{"formula": "K4BiTa3O12", "sg": "Im-3m", "xc": "r²SCAN", "calculated energy gap [eV]": 1.3}
{"formula": "CdSnZn2O4", "sg": "Pm", "case": "neutral Zn-site vacancy (site 1 of 2), 32-atom supercell, referenced to the pure elements", "xc": "r2SCAN+D3(BJ)-ATM", "remark": "doubtful: a label or description may not fit the structure that was computed", "defect formation energy [eV]": 3.9}
{"formula": "amorphous Y0.9Hf0.1O1.13N0.28/GaN interface", "xc": "r²SCAN", "remark": "a learned potential made the glass", "density of the insulating layer [g/cm3]": 5.277, "optical dielectric constant of the insulator": 4.239}
{"formula": "ZrPdZn4", "sg": "P6/mmm", "xc": "r²SCAN", "average net Bader charge per Zr atom [e]": 1.51, "average net Bader charge per Pd atom [e]": -0.78, "average net Bader charge per Zn atom [e]": -0.18}
{"formula": "CaLa2Te3", "sg": "P-3m1", "xc": "r²SCAN", "c-axis resistivity scaling figure of merit (ρ0λ) [10⁻¹⁶ Ω m²]": 105.9}
{"formula": "Sr3P14", "sg": "P21/c", "case": "S at the P position, 4e site (0.43, 0.55, 0.82)", "xc": "r2SCAN with HSE06 band edges", "remark": "further charges may be stable", "(0/+) thermodynamic transition level above the valence band edge [eV]": 1.51, "(0/+) thermodynamic transition level below the conduction band edge [eV]": 1.03, "(-/0) thermodynamic transition level above the valence band edge [eV]": 1.73, "(-/0) thermodynamic transition level below the conduction band edge [eV]": 0.81}
{"formula": "Na2PrSmSe4", "sg": "P2/m", "xc": "r2SCAN+rVV10", "remark": "4f levels left out", "hull distance [meV/atom]": 2, "mass per unit volume [g/cm3]": 5.07}
{"formula": "CuPd2Cl6", "sg": "C2/c", "xc": "r2SCAN+U+rVV10", "cell volume per atom [Å³ per atom]": 22}
{"formula": "LiMnAsO", "sg": "Pmma", "xc": "BEEF-vdW", "magnetic moment per atom [μ_B/atom]": 0.0}
{"formula": "BaBiMgOsO6", "sg": "R3", "xc": "HSE06", "calculated smallest direct band-gap energy Eg,dir [eV]": 2.47, "mass per unit volume [g/cm3]": 8.27, "signed distance to the hull of all other phases (positive above) [meV/atom]": 15}
{"formula": "Mn2FeB2", "sg": "P4/mbm", "xc": "r²SCAN", "μ_Mn [Bohr magnetons]": 2.37, "μ_Fe [Bohr magnetons]": 2.15, "μ_B [Bohr magnetons]": -0.16}
{"formula": "BaSrZrO4", "sg": "P21/c", "xc": "r²SCAN", "calculated energy gap [eV]": 4.0}